Computed values

Calculations on PtPdSr4 in No. 123 with DFT (r2SCAN) yield a minimum strontium–platinum bond distance d_min of 3.19 Å and a minimum strontium–palladium bond distance d_min of 3.22 Å.

Calculations on Ru4MnZr3 in No. 123 with DFT (r2SCAN) yield a minimum manganese–ruthenium bond distance d_min of 2.71 Å and a minimum zirconium–ruthenium bond distance d_min of 2.76 Å.

With DFT (r2SCAN), we obtain for Sr2TiO9P2 in No. 9 a minimum phosphorus–oxygen bond distance d_min of 1.51 Å, a minimum titanium–oxygen bond distance d_min of 1.75 Å and a minimum strontium–oxygen bond distance d_min of 2.52 Å.

With r²SCAN+rVV10, we obtain for SnBeCl4 in No. 31 a minimum beryllium–chlorine bond distance d_min of 2.00 Å and a minimum tin–chlorine bond distance d_min of 2.72 Å.

With r²SCAN+rVV10, we obtain for ScCuRbCl6 in No. 5 a minimum copper–chlorine bond distance d_min of 2.28 Å, a minimum scandium–chlorine bond distance d_min of 2.41 Å and a minimum rubidium–chlorine bond distance d_min of 3.21 Å.

With DFT (r2SCAN), we obtain for ScO in No. 194 a minimum scandium–oxygen bond distance d_min of 2.23 Å.

Calculations on FePO4 in No. 61 with r²SCAN+U yield a minimum phosphorus–oxygen bond distance d_min of 1.53 Å and a minimum iron–oxygen bond distance d_min of 1.86 Å.

With DFT (r2SCAN), we obtain for IrRh2Y3 in No. 123 a minimum yttrium–iridium bond distance d_min of 2.95 Å and a minimum yttrium–rhodium bond distance d_min of 2.95 Å.

With r²SCAN+rVV10, we obtain for RbMgIn2Cl5 in Immm a minimum magnesium–chlorine bond distance d_min of 2.42 Å, a minimum indium–chlorine bond distance d_min of 3.08 Å and a minimum rubidium–chlorine bond distance d_min of 3.53 Å.

Calculations on Ce2MgNi2 in P4/mbm with DFT (r2SCAN) yield a shortest Ni–Ni bond length of 2.73 Å, a minimum cerium–nickel bond distance d_min of 2.81 Å and a minimum magnesium–nickel bond distance d_min of 2.98 Å.

With DFT (r2SCAN), we obtain for V2ZnO6 in No. 2 a minimum vanadium–oxygen bond distance d_min of 1.60 Å and a minimum zinc–oxygen bond distance d_min of 2.01 Å.

Calculations on Zr5Rh in C2/m with DFT (r2SCAN) yield a minimum zirconium–rhodium bond distance d_min of 2.76 Å and a shortest Zr–Zr bond length of 3.05 Å.

With DFT (r2SCAN), we obtain for SrSn(PO4)2 in C2/c a minimum phosphorus–oxygen bond distance d_min of 1.51 Å, a minimum tin–oxygen bond distance d_min of 2.00 Å and a minimum strontium–oxygen bond distance d_min of 2.61 Å.

With r²SCAN+rVV10, we obtain for ScCl4 in No. 12 a shortest Cl–Cl bond length of 1.99 Å and a minimum scandium–chlorine bond distance d_min of 2.48 Å.

With r²SCAN+U+rVV10, we obtain for CuGeO3 in No. 12 a minimum germanium–oxygen bond distance d_min of 1.76 Å and a minimum copper–oxygen bond distance d_min of 1.95 Å.

Calculations on Pt2Ba3Sb3 in No. 63 with r²SCAN+rVV10 yield a minimum platinum–antimony bond distance d_min of 2.68 Å, a minimum barium–antimony bond distance d_min of 3.40 Å and a minimum barium–platinum bond distance d_min of 3.49 Å.

With DFT (r2SCAN), we obtain for InTiHf2 in No. 139 a shortest Hf–Hf bond length of 3.01 Å and a minimum titanium–indium bond distance d_min of 3.01 Å.

Calculations on AuYGeS3 in No. 62 with DFT (r2SCAN) yield a minimum gold–sulfur bond distance d_min of 2.31 Å, a minimum germanium–sulfur bond distance d_min of 2.39 Å and a minimum yttrium–sulfur bond distance d_min of 2.74 Å.

With DFT (r2SCAN), we obtain for SnMn2S4 in No. 74 a minimum manganese–sulfur bond distance d_min of 2.36 Å and a minimum tin–sulfur bond distance d_min of 2.53 Å.

With DFT (r2SCAN), we obtain for Ni2PtGe in Cmcm a minimum nickel–germanium bond distance d_min of 2.35 Å and a minimum platinum–germanium bond distance d_min of 2.47 Å.

With r²SCAN+U, we obtain for CoP3O9 in Pccn a minimum phosphorus–oxygen bond distance d_min of 1.49 Å and a minimum cobalt–oxygen bond distance d_min of 1.88 Å.

Calculations on Sn8AgLa4 in No. 25 with DFT (r2SCAN) yield a minimum silver–tin bond distance d_min of 2.67 Å, a shortest Sn–Sn bond length of 2.88 Å and a minimum lanthanum–tin bond distance d_min of 3.30 Å.

With DFT (r2SCAN), we obtain for Sn4Pd15Fe in No. 123 a minimum iron–palladium bond distance d_min of 2.72 Å, a shortest Pd–Pd bond length of 2.72 Å and a minimum palladium–tin bond distance d_min of 2.82 Å.

Calculations on C10H10N2O2 in P21/c with r²SCAN+rVV10 yield a minimum hydrogen–oxygen bond distance d_min of 1.00 Å, a minimum carbon–hydrogen bond distance d_min of 1.08 Å, a minimum carbon–nitrogen bond distance d_min of 1.33 Å and a minimum carbon–oxygen bond distance d_min of 1.36 Å.

Calculations on Cs2SnF6 in P-3m1 with DFT (r2SCAN) yield a minimum tin–fluorine bond distance d_min of 1.98 Å and a minimum cesium–fluorine bond distance d_min of 3.12 Å.

Calculations on MnMgTlCl6 in No. 147 with r²SCAN+U+rVV10 yield a minimum magnesium–chlorine bond distance d_min of 2.41 Å, a minimum manganese–chlorine bond distance d_min of 2.43 Å and a minimum thallium–chlorine bond distance d_min of 2.65 Å.

Calculations on Al5Pt3Sr2 in No. 36 with DFT (r2SCAN) yield a minimum platinum–aluminum bond distance d_min of 2.49 Å, a minimum strontium–platinum bond distance d_min of 3.00 Å and a minimum strontium–aluminum bond distance d_min of 3.08 Å.

With DFT (r2SCAN), we obtain for PdTiHf4 in No. 123 a minimum hafnium–palladium bond distance d_min of 2.87 Å and a minimum hafnium–titanium bond distance d_min of 3.03 Å.

Calculations on ZnRh5Sc2Si2 in No. 127 with DFT (r2SCAN) yield a minimum rhodium–silicon bond distance d_min of 2.35 Å, a minimum rhodium–zinc bond distance d_min of 2.66 Å and a minimum scandium–silicon bond distance d_min of 2.66 Å.

Calculations on Al3Ga3Ta2 in No. 115 with DFT (r2SCAN) yield a shortest Al–Al bond length of 2.69 Å, a minimum gallium–aluminum bond distance d_min of 2.69 Å and a minimum tantalum–gallium bond distance d_min of 2.69 Å.

Calculations on ReCs4O5 in No. 79 with r²SCAN+rVV10 yield a minimum rhenium–oxygen bond distance d_min of 1.76 Å and a minimum cesium–oxygen bond distance d_min of 2.86 Å.

Calculations on MgLa4 in No. 139 with DFT (r2SCAN) yield a minimum lanthanum–magnesium bond distance d_min of 3.46 Å and a shortest La–La bond length of 3.76 Å.